We ran r²SCAN on the (011) surface of Hf2AlSi2 (Immm) (ending in half a plane of Al over HfSi) and found that its perpendicular relaxation of the outermost aluminum atoms away from the slab's central plane is -0.18 Å.
When MoRu$_3$(010) surface (Pmmn) (terminated by a half layer of Ru, with MoRu beneath) is calculated with r²SCAN, the perpendicular relaxation of the outermost ruthenium atoms away from the slab's central plane is -0.13 Å.